Computed values

formula & symmetry & method & ΔE$_{hull}$ [meV per atom] & E$_{coh}$ [eV/atom] & Fermi-level density of states [per eV per atom] & γ$_{band}$ [mJ/(mol K²)] & crystal density [g cm⁻³] \\
\hline
Ca$_{2}$AlSi$_{2}$ & P4/mbm & r²SCAN & 55 & 3.87 & 0.42 & 4.90 & 2.52 \\
ZrZn$_{2}$Ge & P4/mmm & r²SCAN & 42 & 3.54 & 0.28 & 2.68 & 7.46 \\